First-principles data

When Li replacing Ca (LiCa) in Ca₃Al₂Si₃O₁₂ (No. 230) is calculated with DD-RSH-CAM (remark: further charges may be stable), the charge-state transition level (-1/0) referenced to the VBM is 2.55 eV and the charge-state transition level (-1/0) under the CBM is 6.63 eV.

We ran r2SCAN with HSE06 band edges on F on O's site in K2NiF4-type Ca2SiO4 (I4/mmm) (site 4e at 0 0 0.16) (remark: further charges may be stable) and found that its charge-state transition level (-1/+1) referenced to the VBM is 5.49 eV and its charge-state transition level (-1/+1) under the CBM is 0.64 eV.

When interstitial H (Hᵢ) in PtTeSe₄ (No. 12) is calculated with DD-RSH-CAM (remark: further charges may be stable), the charge-state transition level (-1/+1) referenced to the VBM is 0.10 eV and the charge-state transition level (-1/+1) under the CBM is 0.22 eV.

We ran r2SCAN+rVV10 with HSE06 band edges on Mn replacing Ca (MnCa) in NaCl-type calcium monoselenide and found that its charge-state transition level (0/+1) referenced to the VBM is 0.22 eV and its charge-state transition level (0/+1) under the CBM is 2.75 eV.

We ran HSE06 on Ga vacancy in Ga3AlSb4 (P-43m) and found that its charge-state transition level (-1/+1) referenced to the VBM is 0.20 eV, its charge-state transition level (-1/+1) under the CBM is 0.86 eV, its charge-state transition level (-2/-1) referenced to the VBM is 0.38 eV, its charge-state transition level (-2/-1) under the CBM is 0.69 eV, its charge-state transition level (-3/-2) referenced to the VBM is 0.53 eV and its charge-state transition level (-3/-2) under the CBM is 0.54 eV.

We ran HSE06 on Cl replacing O (ClO) in La₂WO₆ (No. 31) (site at 0 0.45 0.54, multiplicity 2, Wyckoff letter a) (remark: further charges may be stable) and found that its charge-state transition level (0/+1) referenced to the VBM is 3.48 eV and its charge-state transition level (0/+1) under the CBM is 0.86 eV.

When an Ag antisite on the Mg site (AgMg) in AgMg₂AlTe₄ (No. 121) is calculated with HSE06, the charge-state transition level (0/+1) referenced to the VBM is 0.00 eV, the charge-state transition level (0/+1) under the CBM is 2.67 eV, the charge-state transition level (-1/0) referenced to the VBM is 0.45 eV and the charge-state transition level (-1/0) under the CBM is 2.22 eV.

When N on S's site in SrY2S4 (Cmcm) (site 8f at 0 0.27 0.61) is calculated with r2SCAN+rVV10 with HSE06 band edges (remark: further charges may be stable), the charge-state transition level (0/+3) referenced to the VBM is 0.32 eV, the charge-state transition level (0/+3) under the CBM is 1.92 eV, the charge-state transition level (-1/0) referenced to the VBM is 0.59 eV and the charge-state transition level (-1/0) under the CBM is 1.65 eV.

When interstitial H in Cu2HgO4 (I41/a) is calculated with HSE06, the charge-state transition level (0/+1) referenced to the VBM is 1.23 eV and the charge-state transition level (0/+1) under the CBM is 0.38 eV.

When a Ga–F defect pair (Ga_{Zr}–Fᵢ) in monoclinic zirconium oxide is calculated with PBE0, the charge-state transition level (-2/0) referenced to the VBM is 2.45 eV.

When Li replacing Hg (LiHg) in ordered Mg₀.₇₅Hg₀.₂₅S (No. 31) is calculated with r2SCAN with HSE06 band edges, the charge-state transition level (-1/0) referenced to the VBM is 0.96 eV and the charge-state transition level (-1/0) under the CBM is 2.27 eV.

When Sn replacing Al (SnAl) in amorphous Al₅₀N₅₀ (average over sites) is calculated with r²SCAN (remark: the same calculation in HSE06 failed its lab check in oxides; a learned potential made the glass), the charge-state transition level (0/+1) referenced to the VBM is 1.65 eV, the charge-state transition level (-1/0) referenced to the VBM is 1.39 eV and the charge-state transition level (-1/+1) referenced to the VBM is 1.52 eV.

We ran HSE06 on Al replacing Mg (AlMg) in ordered Mg₀.₅Zn₀.₅O (No. 156) and found that its charge-state transition level (0/+1) referenced to the VBM is 3.46 eV and its charge-state transition level (0/+1) under the CBM is 0.08 eV.

We ran HSE06 on F replacing O (FO) in Tb₃WO₆(BO₃) (No. 173) (multiplicity 6, Wyckoff letter c, fractional position 0.2, 0.73, 0.67) (remark: further charges may be stable; 4f levels left out) and found that its charge-state transition level (0/+1) referenced to the VBM is 3.92 eV and its charge-state transition level (0/+1) under the CBM is 0.94 eV.

We ran DD-RSH-CAM on interstitial H (Hᵢ) in LaV₂O₆(IO₃) (No. 57) and found that its charge-state transition level (0/+1) referenced to the VBM is 2.05 eV and its charge-state transition level (0/+1) under the CBM is 3.26 eV.

When a Ba–S defect pair (BaHf–SO) in monoclinic hafnium dioxide (No. 14) is calculated with r²SCAN (remark: Ba_Hf–S_O(+4) may not be converged), the charge-state transition level (+2/+4) referenced to the VBM is 0.89 eV.

When N replacing O (NO) in MgCoBO₄ (No. 62) (multiplicity 4, Wyckoff letter c, fractional position 0.42, 0.25, 0.25) is calculated with DD-RSH-CAM, the charge-state transition level (-1/0) referenced to the VBM is 3.69 eV and the charge-state transition level (-1/0) under the CBM is 3.47 eV.

When Y replacing Nb (YNb) in rhombohedral lithium metaniobate (No. 161) is calculated with r2SCAN with HSE06 band edges (remark: further charges may be stable), the charge-state transition level (+2/+4) referenced to the VBM is 1.09 eV, the charge-state transition level (+2/+4) under the CBM is 3.94 eV, the charge-state transition level (-2/+2) referenced to the VBM is 1.32 eV and the charge-state transition level (-2/+2) under the CBM is 3.71 eV.

When N replacing Te (NTe) in zincblende cadmium(II) telluride (No. 216) is calculated with r2SCAN+rVV10 with HSE06 band edges, the charge-state transition level (-1/0) referenced to the VBM is 0.07 eV and the charge-state transition level (-1/0) under the CBM is 1.50 eV. Experimentally, CdTe (F-43m) has a defect level above the valence band of 57 meV (for N, acceptor, Te site, hole concentration 2.75e17 cm-3, C-V and photoluminescence) and a defect level above the valence band of 56 meV, or 0.056 eV (for N, acceptor, Te site, photoluminescence).

When Cl replacing O (ClO) in C₂₀H₁₄O₂ (No. 2) is calculated with HSE06 (remark: further charges may be stable), the charge-state transition level (0/+1) referenced to the VBM is 1.39 eV and the charge-state transition level (0/+1) under the CBM is 2.19 eV.

When K replacing Ba (KBa) in BaMg₂Bi₂ (No. 164) is calculated with HSE06, the charge-state transition level (-1/0) referenced to the VBM is 0.02 eV and the charge-state transition level (-1/0) under the CBM is 1.10 eV.

When a missing Ag atom (VAg) in Ag₂HgGeS₄ (No. 7) (site at 0.23 0.32 0.75, multiplicity 2, Wyckoff letter a) is calculated with r2SCAN with HSE06 band edges (remark: further charges may be stable), the charge-state transition level (-1/+1) referenced to the VBM is 0.12 eV and the charge-state transition level (-1/+1) under the CBM is 1.42 eV.

We ran r2SCAN with HSE06 band edges on Li replacing Zn (LiZn) in K₂Zn(H₂P₂O₇)₂·2H₂O (No. 2) and found that its charge-state transition level (-1/0) referenced to the VBM is 2.23 eV and its charge-state transition level (-1/0) under the CBM is 4.91 eV.

When a missing Pt atom (VPt) in MgPdPt₂O₆ (No. 65) is calculated with HSE06 (remark: further charges may be stable), the charge-state transition level (-3/-2) referenced to the VBM is 1.30 eV, the charge-state transition level (-3/-2) under the CBM is 0.87 eV, the charge-state transition level (-4/-3) referenced to the VBM is 1.42 eV and the charge-state transition level (-4/-3) under the CBM is 0.74 eV.